{"formula": "film of cubic V3Sn(110) on tetragonal copper indium diselenide (110)", "xc": "r²SCAN+rVV10", "remark": "this method failed a lab check: work of separation", "work of separation (WoS) [J/m2]": 2.82}
{"formula": "W2MnRbO8", "sg": "C2/m, #12", "xc": "r²SCAN+U", "magnetic moment per atom [μ_B/atom]": 0.00}
{"formula": "Ga8RhCo4Mn2", "sg": "P4/mmm, #123", "xc": "r2SCAN meta-GGA", "maximum local magnetic moment [μB]": 3.55, "magnetic polarization J [T]": 0.23, "absolute value of the spin polarization at EF [%]": 35}
{"formula": "Tl2Cd23Be5S30", "sg": "P1", "xc": "r²SCANh", "computed Eg (with SOC) [eV]": 0.99, "volumetric mass density [g/cc]": 4.75, "decomposition energy ΔEd (compound minus competing phases) [meV atom⁻¹]": 51}
{"formula": "K6Si2O7", "sg": "P2_1/c, #14", "case": "N_O center, site 2a: 0 0 0", "xc": "r²SCAN with HSE06 band edges", "no. of unpaired electrons for defect charge +1": 2, "no. of unpaired electrons for defect charge 0": 1, "no. of unpaired electrons for defect charge -1": 0.00}
{"formula": "amorphous boron silicon oxynitride (Si/(B+Si) = 0.42, N/(N+O) = 0.28)", "xc": "r²SCAN+rVV10", "remark": "a learned potential made the glass", "gravimetric density [g/cc]": 2.147, "E-modulus [GPa]": 70.001, "mean cation coordination number": 3.392, "average bond length [Å]": 1.530, "energy of formation [eV per atom]": -2.161}
{"formula": "ordered NbSe0.5S0.5", "sg": "Fmm2, #42", "xc": "DFT-LDA", "computed Eg [eV]": 0.00}
{"formula": "C28H36S2", "sg": "P-1, #2", "xc": "r²SCAN+rVV10", "hole band mass in a direction inclined at 7° to [100] [m_0]": 2.3, "effective mass of holes at 12° to the ab-plane normal [m_0]": 13, "mh* normal to the ac plane [m_0]": 48}
{"formula": "Tl2SrFe3F12", "sg": "C2/m", "xc": "r²SCAN+U", "ΘCW [K]": -182}
{"formula": "Co2YbGe2", "sg": "I4/mmm, #139", "xc": "r2SCAN meta-GGA", "Ge 4s orbital occupancy per atom": 1.3, "band center ε_4s − EF of occupied Ge states [eV]": -9.43, "Ge 4p orbital occupancy per atom": 3.0, "band center ε_4p − EF of occupied Ge states [eV]": -3.60}
{"formula": "Zn2CdMgTe4", "sg": "R3m, #160", "xc": "MACE-MPA-0 (machine-learned potential)", "c44 [GPa]": 12.72, "Poisson's ratio (Hill)": 0.327, "polycrystalline longitudinal sound velocity [km s⁻¹]": 3.472, "isotropic aggregate VS [km s⁻¹]": 1.761, "Debye temperature from elastic wave velocities [K]": 183.7}
{"formula": "MnTlH2Cl8", "sg": "C2/m, #12", "xc": "r²SCAN+U+rVV10", "Mn-projected spin moment magnitude from a calculation with spin-orbit coupling [μB]": 3.76}
{"formula": "Rb2PrPmSe4", "sg": "P2/m", "xc": "r²SCAN+rVV10", "remark": "4f levels left out", "computed lowest direct bandgap [eV]": 2.16}
{"formula": "InSbO3", "sg": "R-3, #148", "case": "two-dimensional structure, 1L", "xc": "HSE06+D3(BJ)", "computed Eg [eV]": 4.46}
{"formula": "AlZn2Ca4", "sg": "R-3m, #166", "case": "(0001) surface, film thickness 8.4 Å", "xc": "r2SCAN meta-GGA", "mean nearest-neighbour (NN) spacing [Å]": 3.162, "slab thickness d between the centres of the outermost atoms [Å]": 6.453, "shortest interatomic distance [Å]": 3.134}
{"formula": "In3Rh3Mg2", "sg": "Immm, #71", "xc": "r2SCAN meta-GGA", "enthalpy of formation [eV per atom]": -0.43}